Simulation summary

Crystal & Space group & Theory & Result \\
\hline
monoclinic aluminium tribromide & C2/m & r²SCAN+rVV10 & electron m* at 15° relative to [101] 0.78 m_e; electron m* at 13° relative to [10−1] 0.89 m_e; electron effective mass along [010] 1.2 m_e \\
orthorhombic AlCrS₃ & Pnma & r2SCAN meta-GGA & electron effective mass along [010] 1.2 m_e; electron effective mass along a 1.9 m_e; m_e*[001] 12 m_e \\
peretaite (CaSb₄O₄(SO₄)₂(OH)₂·2H₂O) & - & r²SCAN+rVV10 & m_e*[001] 0.58 m_e; electron effective mass along [010] 1.6 m_e; effective electron mass along a* 4.7 m_e \\
GdTeAt & Pmmn & r²SCAN+rVV10 & electron effective mass along [010] 1.1 m_e; electron effective mass along a 1.5 m_e; m_e*[001] 2.7 m_e \\
Mg2Ge3O8 & C2/m & r2SCAN meta-GGA & electron effective mass along [010] 0.32 m_e; conduction-band effective mass at 3° from the c axis 0.33 m_e; effective mass of conduction electrons along a direction inclined 3° to the reciprocal lattice vector a* 0.43 m_e \\
orthorhombic potassium copper phosphate & Cmce & r2SCAN meta-GGA & electron effective mass along a 4.4 m_e \\
monoclinic RbPbNbS₄ & P2₁/m & r²SCAN+rVV10 & effective mass m_n* for electrons 9° away from the a axis 1.4 m_e; electron effective mass along [010] 2.3 m_e; electron m* at 9° relative to the a–b plane normal 11 m_e \\
rhombohedral RbRa₂AtO₆ & R-3 & r2SCAN meta-GGA & ab-plane effective electron mass 0.66 m_e; m_e*[001] 0.72 m_e \\
rhombohedral Cd₂Pd₃O₈ & R-3m & r2SCAN meta-GGA & ab-plane effective electron mass 1.2 m_e; m_e*[001] 1.4 m_e \\
orthorhombic Li₂SiSeS₂ & Cmc2₁ & r2SCAN meta-GGA & m_e*[001] 0.50 m_e; electron effective mass along a 0.73 m_e; electron effective mass along [010] 0.95 m_e \\
C16H16O6 & P-1 & r²SCAN+rVV10 & electron m* at 18° relative to [10−1] 2.5 m_e; effective mass m_n* for electrons 20° away from the a axis 6.7 m_e; electron effective mass at 15° from the normal to the ac plane 17 m_e \\
La2MgNbO6 & P21/c & r2SCAN meta-GGA & conduction-band effective mass at 16° from the c axis 17 m_e; electron mass transverse to that direction 3.7 m_e \\
monoclinic titanium(III) oxyfluoride & P2/m & r²SCAN+U & electron effective mass along a 0.78 m_e; m_e*[001] 0.96 m_e; electron effective mass along [010] 1.4 m_e \\
triclinic C₁₀H₈F₃LiN₄O & P-1 & r²SCAN+rVV10 & electron m* at 12° relative to [1−10] 11 m_e; electron m* at 17° relative to [110] 16 m_e \\
orthorhombic vanadium(IV) oxide & Imm2 & r²SCAN+U & electron effective mass along a 2.0 m_e; electron effective mass along [010] 8.3 m_e; m_e*[001] 33 m_e \\
MgV2O6 & C2/m & r2SCAN meta-GGA & electron effective mass along [010] 1.7 m_e; electron m* at 18° relative to [101] 4.3 m_e; m_e* along [10−1] 9.7 m_e \\